formula & symmetry & method & result \\
\hline
rhombohedral silver bismuth selenide (AgBiSe2) & R3m & PBEsol & unit cell volume (hexagonal axes, Z = 3) 356.1 Å³; volume per atom 29.68 Å³ \\
hexagonal PbClF & P-62m & HSE06 & unit cell volume (9 atoms) 182.0 Å³ \\
orthorhombic intermetallic YScPt4Zn6 & Immm & r2SCAN & unit cell volume (Z = 2) 397.7 Å³ \\
cubic barium cerium platinum oxide (Ba2CePtO6) & Fm-3m & PBE & unit cell volume (Z = 4) 612.4 Å³; volume per atom 15.31 Å³ \\
tetragonal magnesium tin oxide (MgSn3O4) & P4mm & rVV10 & unit cell volume (8 atoms) 146.7 Å³ \\
trigonal RbSbTeO6 & P-31c & r2SCAN & unit cell volume 305.1 Å³; number of formula units Z 2 \\
BiBr3 & P6322 & r2SCAN+D3(BJ) & unit cell volume 268.4 Å³; number of formula units Z 2 \\
tetragonal uranium silver silicide (UAg2Si2) & I4/mmm & PBEsol & unit cell volume (10 atoms) 176.3 Å³; volume per atom 17.63 Å³ \\
NiAs-type MgO & P63/mmc & PBEsol & unit cell volume 37.98 Å³; number of atoms in the cell 4 \\
CaAgGaSe2S & P1 & PBEsol & unit cell volume 284.5 Å³; number of atoms in the cell 12; volume per atom 23.71 Å³ \\
monoclinic Li3AgH4Se4 & P2 & r2SCAN & unit cell volume 224.5 Å³; number of atoms in the cell 12 \\
CuGaSe2 & Pmn21 & PBE & unit cell volume 189.4 Å³; number of atoms in the cell 8 \\
monoclinic BaCaH2O2At2 & Cm & PET-MAD-S 1.6 (machine-learned potential) & unit cell volume 417.7 Å³; number of formula units Z 2 \\
monoclinic CCl3F3Si & C2/m & r2SCAN+D3(BJ)-ATM & unit cell volume 667.7 Å³; number of formula units Z 4; volume per atom 20.87 Å³ \\
RbCr2F6 & Pnma & r2SCAN+U & unit cell volume (Z = 4) 522.4 Å³; volume per atom 14.51 Å³ \\
cubic ruthenium gallium germanide (RuGaGe) & F-43m & r2SCAN & unit cell volume (12 atoms) 200.1 Å³ \\
wurtzite SiGe & - & PET-OMAD-S (machine-learned potential) & unit cell volume (4 atoms) 84.76 Å³ \\
triclinic RbAlBr3Cl3 & P1 & PBEsol & unit cell volume (8 atoms) 283.9 Å³ \\
cubic Tl4As3Bi & P-43m & LAK & unit cell volume (8 atoms) 286.4 Å³ \\
tetragonal hafnium zirconium titanium sulfide (HfZr2TiS8) & P-4m2 & PBE & unit cell volume 241.5 Å³; number of atoms in the cell 12 \\
hexagonal WMoS2Te2 & P-6m2 & r2SCAN+rVV10 & unit cell volume 129.1 Å³; number of formula units Z 1 \\
hexagonal strontium lithium antimonide (SrLiSb) & P-6m2 & PBEsol & unit cell volume (Z = 1) 83.45 Å³ \\
monoclinic C4H12Br4CuN2 & C2/c & LDA & unit cell volume 1032 Å³; number of atoms in the cell 92 \\
cubic ruthenium silicide (RuSi) & Fm-3m & SCAN & unit cell volume (Z = 4) 112.0 Å³ \\